Calculated properties

NaZnVF6 (space group P-31c) | r2SCAN+U | magnetic moment on the vanadium atom: 1.55 Bohr magnetons
HfZrS (space group P3m1) | DFT-r2SCAN | total DOS at the Fermi energy calculated with SOC: 0.28 per eV per atom | cohesive energy including spin-orbit coupling: 6.04 eV/atom